DFT results

* Cd1 Co1 S2 (I-42d): r²SCAN+rVV10 maximum local moment m_max 2.25 μ_B, magnetic polarization J 0.00 T, energetic preference for ferromagnetism over the lowest-lying alternative ordering -118 meV per magnetic atom